{"compound": "rhombohedral MoS₂(0001) covered by orthorhombic Y₃Ge₄(001)", "method": "r2SCAN+rVV10 with HSE06 band edges", "remark": "this method failed a lab check: a barrier's change between two metals on one substrate", "electron Schottky barrier [eV]": 0.336, "hole Schottky barrier [eV]": 1.07}
{"compound": "Nb4CP2", "space_group": "P-62m", "method": "r2SCAN meta-GGA", "enthalpy of formation [eV/atom]": -0.92}
{"compound": "In0.25Ga0.75N/In0.0625Al0.25Ga0.6875N on GaN(10−10)", "method": "HSE06 + SOC", "conduction band offset of In₀.₀₆₂₅Al₀.₂₅Ga₀.₆₈₇₅N with respect to In₀.₂₅Ga₀.₇₅N [eV]": 0.687, "computed band gap of In₀.₂₅Ga₀.₇₅N [eV]": 2.43, "computed band gap of In₀.₀₆₂₅Al₀.₂₅Ga₀.₆₈₇₅N [eV]": 3.46}
{"compound": "K₃Ba₂NpO₆", "space_group": "C2/m", "method": "r2SCAN shifted to the HSE06 gap", "RI (λ = 589 nm, ⊥ ab plane)": 1.79, "refractive index along the a axis at 589 nm": 1.84, "index of refraction for b-polarized light (589 nm)": 1.86}
{"compound": "Hf2FeIr2CoGa2", "space_group": "P-4m2", "method": "PBEsol+DMFT", "maximum PM-phase persistent d-shell moment [Bohr magnetons]": 0.630, "largest instantaneous d-shell moment m_inst [Bohr magnetons]": 1.705, "ratio of the quasiparticle effective mass to the band mass": 1.906}
{"compound": "Tl2FeCl4", "space_group": "P21", "method": "r2SCAN+U+rVV10", "average QTAIM charge of Tl [e]": 0.77, "average QTAIM charge of Fe [e]": 1.29, "average QTAIM charge of Cl [e]": -0.71}
{"compound": "Na₃PuI₆", "space_group": "C2", "method": "r2SCAN+U", "average QTAIM charge of Na [e]": 0.87, "average QTAIM charge of Pu [e]": 1.81, "average QTAIM charge of I [e]": -0.74}
{"compound": "C20H12ClNO4S", "space_group": "P-1", "method": "r2SCAN+rVV10", "V/N [Å³ per atom]": 10.3}
{"compound": "Ga contact to InAs(100)", "method": "r2SCAN with HSE06 band edges", "remark": "this method failed a lab check: a barrier's change between two contacts on one III–V crystal; this method failed a lab check: a barrier's change between two nitrides or other such compounds on Si or Ge", "electron Schottky barrier [eV]": -0.31, "hole Schottky barrier [eV]": 0.56}
{"compound": "Cu₂ZnAlS₄", "space_group": "I4̄2m", "method": "r2SCAN meta-GGA", "remark": "metallic, and in good metals electrons carry most of the heat", "Pugh's ductility index (B/G)": 2.78, "longitudinal speed of sound [km s⁻¹]": 5.63, "transverse sound velocity [km s⁻¹]": 2.78, "Debye velocity [km s⁻¹]": 3.12, "θD [K]": 351, "minimal lattice thermal conductivity (k_min) [W m-1 K-1]": 0.89}
{"compound": "In₃SnO₆", "space_group": "R3̄", "method": "r2SCAN meta-GGA", "avg. on-site spring constant k of In [N/m]": 193, "avg. on-site spring constant k of Sn [N/m]": 342, "avg. on-site spring constant k of O [N/m]": 143}
{"compound": "β-Zr₂N₂S(0001)/hexagonal YCuO₂(112̄0) heterojunction", "method": "r2SCAN+rVV10 with HSE06 band edges", "valence band offset of Zr₂N₂S with respect to YCuO₂ [eV]": 1.22, "conduction band offset of Zr₂N₂S with respect to YCuO₂ [eV]": -1.28}